Calculated properties

| Formula | System | Method | Remark | Result |
|---|---|---|---|---|
| amorphous silicon-nitrogen (42.9 at.% Si and 57.1 at.% N) | La(Si) defect | HSE06 | this method failed its lab check in oxides; a learned potential made the glass; the carrier often lies away from the defect | standard deviation over sites of the transition level above valence band (0/-1) 0.15 eV |
| amorphous Si–N–O (40 at.% Si, 40 at.% N and 20 at.% O) | Cl(O) defect | HSE06 | this method failed its lab check in oxides; a learned potential made the glass | standard deviation over sites of the transition level above valence band (+1/0) 0.55 eV; standard deviation over sites of the transition level above valence band (0/-1) 0.51 eV; standard deviation over sites of the transition level above valence band (+1/-1) 0.50 eV |
| amorphous Al–Hf–O (25 at.% Al, 12.5 at.% Hf and 62.5 at.% O) | I(O) defect | HSE06 | this method failed its lab check; a learned potential made the glass; the carrier often lies away from the defect | standard deviation over sites of the transition level above valence band (+1/0) 0.47 eV |
| amorphous La–Si–O (18.2 at.% La, 18.2 at.% Si and 63.6 at.% O) | V(La) defect | HSE06 | this method failed its lab check; a learned potential made the glass | standard deviation over sites of the transition level above valence band (-1/-2) 0.45 eV; standard deviation over sites of the transition level above valence band (-2/-3) 0.31 eV; standard deviation over sites of the transition level above valence band (-1/-3) 0.32 eV |